| Compound | Space group | Theory | Remark | Net moment per formula unit [μB] |
|---|---|---|---|---|
| Li₂NdCd | Fm3̄m | r²SCAN | 4f moments left out | 0.00 |